Computed values

AlCuTeS (space group No. 9)
functional: DFT-r2SCAN
volume of the conventional unit cell (16 atoms): 359.4 Å³

LaTaO4 (space group P-4m2)
functional: DFT-r2SCAN
unit cell volume: 75.18 Å³
number of atoms in the cell: 6

NiCoSb2 (space group No. 164)
functional: DFT-r2SCAN
cell volume V (4 atoms): 67.48 Å³
volume per atom: 16.87 Å³

SnSi2C3 (space group No. 156)
functional: PW91
volume of the conventional unit cell (Z = 1): 75.55 Å³
volume per atom: 12.59 Å³

Tl2ZnI4 (space group P21)
functional: DFT-PBE
unit cell volume (Z = 2): 604.2 Å³

GaZnPO (space group No. 29)
functional: DFT-r2SCAN
unit cell volume (Z = 4): 249.9 Å³

Cd2SSe (space group Pmn21)
functional: DFT (LDA)
conventional cell volume: 207.2 Å³
number of formula units Z: 2

Pt3CdO6 (space group No. 65)
functional: DFT-HSE06
cell volume V: 231.4 Å³
number of atoms in the cell: 20

Cr2TiHf3Si4 (space group No. 38)
functional: DFT-PBEsol
unit cell volume: 304.3 Å³
number of atoms in the cell: 20

Cr2VNb5 (space group No. 5)
functional: PET-OMat-S (machine-learned potential)
cell volume: 257.5 Å³
number of formula units Z: 2
volume per atom: 16.09 Å³

Pb3GeSn2 (space group P3m1)
functional: PET-OMat-S (machine-learned potential)
unit cell volume: 226.7 Å³
number of atoms in the cell: 6
volume per atom: 37.78 Å³

Mn6YGe6 (space group No. 191)
functional: DFT-r2SCAN
conventional cell volume (Z = 1): 189.5 Å³